First-principles data

At the DFT (r2SCAN) level, CsCuS4 in No. 15 shows a unit cell volume of 661.2 Å³ and a number of formula units Z of 4.
At the DFT (r2SCAN) level, Lu2BiO2 in I4/mmm shows a unit cell volume (Z = 2) of 191.3 Å³.
According to PET-OMAD-S (machine-learned potential), RhPtIrAl3 in P4mm has a unit cell volume of 81.74 Å³ and a number of formula units Z of 1.
At the DFT-PBE level, SrB6 in Pm-3m shows a unit cell volume of 73.77 Å³ and a number of formula units Z of 1.
At the PET-OMat-S (machine-learned potential) level, RuAsSe in No. 4 shows a unit-cell volume (12 atoms) of 217.0 Å³.
At the WC level, AuCu3 in No. 129 shows a unit cell volume of 104.3 Å³ and a number of atoms in the cell of 8.
According to DFT (r2SCAN), Ir2InGa in No. 123 has a conventional cell volume of 61.19 Å³ and a number of formula units Z of 1.
According to DFT (r2SCAN), Ba3SiO4 in No. 140 has a cell volume V (Z = 4) of 607.0 Å³.
At the DFT-PBEsol level, Hf3ZrC4 in No. 221 shows a volume of the unit cell (8 atoms) of 98.80 Å³ and a volume per atom of 12.35 Å³.
At the MACE-MPA-0 (machine-learned potential) level, MgO2 in No. 141 shows a unit-cell volume (Z = 4) of 167.0 Å³ and a volume per atom of 13.92 Å³.
According to optB88-vdW, SnPbGe4Si10 in No. 38 has a cell volume of 746.1 Å³ and a number of formula units Z of 2.
According to DFT (r2SCAN), Pa3In4 in No. 127 has a volume of the conventional unit cell of 365.0 Å³ and a number of atoms in the cell of 14.